Computed values

compound & space group & functional & result \\
\hline
EuBi(PO4)2 & I-4m2 & r2SCAN & sizes of spin moments (with spin-orbit coupling, Eu) 5.94 μB; net spin moment (with spin-orbit coupling) 5.98 μB per formula unit \\
TlMn2Cl5 & Cmcm & r2SCAN+U+rVV10 & sizes of spin moments (with spin-orbit coupling, Mn) 4.45 μB \\
NaNpO$_6$As & P-1 & r2SCAN & sizes of spin moments (with spin-orbit coupling, Np) 0.74 μB; net spin moment (with spin-orbit coupling) 0.93 μB per formula unit \\
Na$_2$OsBr$_6$ (sodium osmium bromide) & P2$_1$/c & r2SCAN+rVV10 & sizes of spin moments (with spin-orbit coupling, Os) 1.13 μB \\
Sr3CoPtO6 & C2/c & r2SCAN+U & sizes of spin moments (with spin-orbit coupling, Co) 2.61 μB; net spin moment (with spin-orbit coupling) 3.00 μB per formula unit \\
RbBaPuO4 & I4mm & r2SCAN+U & sizes of spin moments (with spin-orbit coupling, Pu) 2.51 μB \\
Mo-Pt-Au compound MoPt$_6$Au & P4/mmm & r2SCAN & sizes of spin moments (with spin-orbit coupling, Mo) 0.37 μB \\
Cu$_2$PuBr$_6$ (copper plutonium bromide) & P2$_1$/c & r2SCAN+U+rVV10 & sizes of spin moments (with spin-orbit coupling, Pu) 3.91 μB; net spin moment (with spin-orbit coupling) 3.87 μB per formula unit \\